Calculated properties

Within r2SCAN meta-GGA, MoCo2B4 (space group Immm) is found to have a nearest-neighbour spacing d(B–B) of 1.78 Å, a first-neighbor distance r(Co–B) of 2.00 Å and a first-neighbor distance r(Mo–B) of 2.33 Å.

Within r2SCAN meta-GGA, BaCuAl2 (space group Cmcm) is found to have an average volume per atom of 23.8 Å³/atom.

Within r2SCAN meta-GGA, MnTiVSe2S2 (space group Cm) is found to have a ⟨V_Bader⟩(Mn) of 11.5 Å3, a ⟨V_Bader⟩(Ti) of 9.5 Å3, a ⟨V_Bader⟩(V) of 10.5 Å3, a ⟨V_Bader⟩(Se) of 26.6 Å3 and a ⟨V_Bader⟩(S) of 24.9 Å3.

Within r2SCAN+rVV10, C15H11Cl2NOS (space group P-1) is found to have a nitrogen 2p occupation number per atom of 3.3, an occupied N 2p band center relative to the valence band maximum of -5.71 eV, a sulfur 3p occupation number per atom of 4.0, an occupied S 3p band center relative to the valence band maximum of -2.22 eV, a chlorine 3p occupation number per atom of 5.1 and an occupied Cl 3p band center relative to the valence band maximum of -3.30 eV.